First-principles data

Crystal & Theory & Result \\
\hline
cubic NbN(100)/wurtz-stannite Cu$_2$CdSiS$_4$(010) & r2SCAN+rVV10 & minimum atom–atom distance between film and substrate 2.01 Å; interface dipole (ID) -0.805 eV \\
P4/nmm ZrSiSe(001) on Pnma Ca2Si(100) & r2SCAN+rVV10 & minimum atom–atom distance between film and substrate 2.84 Å; interface dipole (ID) 2.34 eV \\
Fm-3m Cu(100) on P42/nmc HfO2(001) & r2SCAN+rVV10 & minimum atom–atom distance between film and substrate 1.98 Å; interface dipole (ID) 0.29 eV \\
cubic LaSe(100)/cubic PbSe(100) & r2SCAN+rVV10 & minimum atom–atom distance between film and substrate 3.08 Å \\
Fd-3m C(100) on F-43m ZnSe(100) & r2SCAN+rVV10 & minimum atom–atom distance between film and substrate 1.91 Å \\
cubic TmAu(111)/rhombohedral Bi$_2$GeTe$_4$(0001) & r2SCAN+rVV10 & minimum atom–atom distance between film and substrate 2.99 Å \\
β-WP$_2$(111)/tetragonal AlInP$_2$(100) [zincblende (110)] & r2SCAN+rVV10 & minimum atom–atom distance between film and substrate 2.15 Å; interface dipole (ID) -0.138 eV \\
cubic FeRh(100)/cubic Mg$_3$NF$_3$(100) & r2SCAN+rVV10 & minimum atom–atom distance between film and substrate 2.18 Å; interface dipole (ID) 1.17 eV \\